formula & symmetry & system & method & remark & result \\
\hline
VS2Br2 & P-1 & - & r²SCAN+rVV10 & - & mean Bader basin volume (V) 9.2 Å³; mean Bader basin volume (S) 22.8 Å³; mean Bader basin volume (Br) 30.8 Å³ \\
U2Se3S & C2/m & - & r²SCAN+rVV10 shifted to the HSE06 gap & - & refractive index at long wavelengths 2.82; electronic permittivity 7.96; refractive index at 589 nm 3.71; birefringence at long wavelengths 0.403; birefringence at 589 nm 1.533; onset of direct absorption at 1 per μm 2.06 eV \\
Ba$_{7}$Sr$_{5}$ & C2/m & - & DFT-r2SCAN & - & elastic constant (C44) 2.5 GPa; elastic constant (C55) 10.2 GPa; elastic constant (C66) 9.7 GPa; elastic constant (C15) 0.0 GPa; elastic constant (C25) -0.4 GPa; elastic constant (C35) 0.0 GPa \\
CsReCl$_{6}$ & C2/c & - & r²SCAN+rVV10 & - & nearest neighbours (Re–Cl) 2.32 Å; nearest neighbours (Cs–Cl) 3.51 Å \\
SrCe(PO$_{4}$)$_{2}$ & C2/m & - & DFT-r2SCAN & - & energy above hull 54 meV/atom; cohesive energy 5.95 eV/atom; density 3.96 g/cm³ \\
Zn$_{2}$Si$_{2}$PSb$_{2}$As & C2 & under biaxial strain of +4.5% in the (001) plane, other dimensions fixed & DFT-r2SCAN & - & calculated band gap 0.37 eV \\
ilmenite-type CaSnO$_{3}$(10$\bar{1}$4) covered by GaAs(110) & - & - & r²SCAN+rVV10 with HSE06 band edges & - & valence offset (film less substrate) 3.31 eV; conduction offset (film less substrate) -0.187 eV \\
BSe & P$\bar{3}$m1 & in the BS lattice & GW (G₀W₀@HSE06) & - & calculated smallest direct gap 4.796 eV \\
ZnO & - & diffusion of zinc-site calcium via zinc vacancies, doubly negative & DFT-HSE06 & - & migration barrier (within the (0 0 1) plane) 1.22 eV; top of the highest hop in which the guest moves 0.36 eV \\
MgGeN$_{2}$ & I$\bar{4}$2d & under 3 GPa & DFT-r2SCAN & without LO-TO splitting & top optical phonon 770 cm-1 \\
BaGa$_{2}$Te$_{2}$Se$_{2}$ & Cccm & - & r²SCAN+rVV10 & - & shear modulus 16.8 GPa; Young's modulus 42.2 GPa; Poisson ratio 0.25; density 5.09 g/cm³; hydrostatic bulk modulus 28.1 GPa; universal anisotropy index 0.41 \\
Mg$_{2}$Sc$_{3}$Ni$_{2}$ & Cmmm & - & vdW-DF-cx & - & calculated band gap 0.00 eV \\
BaFe$_{2}$N$_{2}$ & Ibam & without spin polarization & DFT-r2SCAN & - & energy of formation -0.23 eV/atom \\
MgGa$_{4}$Al & P$\bar{6}$m2 & - & DFT-r2SCAN & - & quadrupole coupling size (Al) 2.64 MHz; highest NQR line (Al) 0.792 MHz \\
Al$_{2}$MoO$_{6}$ & P4$_{2}$/mnm & - & r²SCAN with spin–orbit coupling & The undoped crystal's own electrons and holes change the coefficient by 10 μV/K or more up to 10¹⁸ per cm³ at 900 K, and the second set's often at heavier doping and lower temperature too. Those values hang on the gap, and on giving electrons and holes the same relaxation time. r2SCAN usually makes a gap too narrow. HSE06 gives these bands a gap of 2.21 eV & undoped Seebeck coefficient with scattering by density of states (600 K) -366 μV/K; undoped Seebeck coefficient with scattering by density of states (900 K) -185 μV/K \\
MgGeF6 & R-3 & holes & HSE06 with spin–orbit coupling & The holes are so heavy that they may hop rather than move in bands, which the calculation assumes & Seebeck coefficient at 600 K (doping 1e+18 per cm³) 919 μV/K; Seebeck coefficient at 600 K (doping 1e+19 per cm³) 721 μV/K; Seebeck coefficient at 600 K (doping 1e+20 per cm³) 522 μV/K; Seebeck coefficient at 600 K (doping 1e+21 per cm³) 324 μV/K \\
Ca$_{4}$Co$_{3}$Ir$_{3}$Pb$_{2}$ & R$\bar{3}$m & biaxially strained by +3% in the (0001) plane & TASK & - & density of states within about 0.4 eV of the Fermi level 0.637 states/eV per atom; spin polarisation near the Fermi level -33.19 %; largest spin moment on one atom 1.947 μB \\
Ba4Nd2Cu6O13 & Fmmm & - & DFT-r2SCAN & - & energy of formation -2.06 eV/atom \\
Rb$_{3}$P$_{2}$Br$_{9}$ & P$\bar{3}$m1 & - & r²SCAN+rVV10 & - & electron density of states mass 0.62 m_e; effective density of conduction states at 300 K 1.2e+19 per cm³; distance to the next conduction band 0.62 eV; hole mass 0.87 m_e; hole density of states mass 2.0 m_e; effective density of valence states at 300 K 7e+19 per cm³ \\
Sr$_{4}$GeSeI$_{2}$ & P2/m & - & WC & - & onset of strong absorption (10 per μm) 1.301 eV; reflectance at 589 nm 29.18 %; refractive index at 589 nm 2.784; extinction coefficient at 589 nm 1.186; refractive index at 193 nm 1.759; extinction coefficient at 193 nm 1.591 \\
layered perovskite NaLaTiO$_{4}$ & - & - & DFT-r2SCAN & - & isochoric specific heat at 298 K 0.516 J/(g K) \\
Ba$_{2}$Cu$_{3}$O$_{4}$F$_{2}$ & I4/mmm & - & DFT-r2SCAN & - & elastic constant (C11) 246 GPa; elastic constant (C12) 102 GPa; elastic constant (C13) 35.5 GPa; elastic constant (C33) 41.2 GPa; elastic constant (C44) 9.3 GPa; elastic constant (C66) 56.1 GPa \\
Sr$_{2}$NiPd$_{4}$Ga$_{3}$ & P$\bar{4}$m2 & - & DFT-r2SCAN & - & energy of formation -0.61 eV/atom \\
CaV$_{2}$O(PO$_{4}$)$_{2}$ & Pnma & - & r²SCAN+U & - & magnetisation 0.28 T \\